Compound & Space group & Case & Functional & Result \\
\hline
orthorhombic ScGeSi & Cmcm & wavelength: 633, thickness: 10 & PBEsol, from the optical spectrum & plasma energy of the free electrons 5.55 eV \\
trigonal Cd2CaAs2 & P-3m1 & at the lattice parameters of CaZn2As2 & PBEsol & mean distance to the nearest neighbour 2.639 Å; mean distance from the Cd site to its 4 nearest neighbours 2.635 Å \\
Ta3InC & Pm-3m & - & PET-OMAD-S (machine-learned potential) & volume 15.8 Å³/atom \\
SrZrF6 & P21/m & - & r²SCAN & density 4.64 g/cm³; energy above competing phases 10 meV/atom; cohesive energy 5.75 eV/atom \\